Task: estimate the DFT (PBE) result for hexagonal Hg3 Sr1 in #194.
Answer: conventional cell volume 226.3 Å³ and number of atoms in the cell 8

Q: What does DFT (r2SCAN) give for tetragonal Al2 Cu5 Mg1 in #141?
A: The conventional cell volume (Z = 4) is 414.4 Å³.

Q: What does DFT (PBEsol) give for Tm2B5C in Pmc21?
A: The conventional cell volume (Z = 2) is 167.8 Å³.

Q: What does DFT (r2SCAN) give for hexagonal N3 Pb1 Y4 in #194?
A: The conventional cell volume is 285.6 Å³, the number of formula units Z is 2 and the volume per atom is 17.85 Å³.

Task: estimate the SevenNet-l3i5 (machine-learned potential) result for tetragonal Hf2 O6 Zr1 in #139.
Answer: conventional cell volume (18 atoms) 199.2 Å³ and volume per atom 11.06 Å³

Q: What does DFT (PBEsol) give for orthorhombic zirconium silicate in #18?
A: The conventional cell volume (Z = 2) is 120.2 Å³.

Q: What does MACE-MPA-0 (machine-learned potential) give for InAuCu2Sn8 in I4/mmm?
A: The conventional cell volume is 623.8 Å³, the number of atoms in the cell is 24 and the volume per atom is 25.99 Å³.

Task: estimate the DFT (r2SCAN) result for Er3Al5O12 in Ia-3d.
Answer: conventional cell volume (160 atoms) 1699 Å³ and volume per atom 10.62 Å³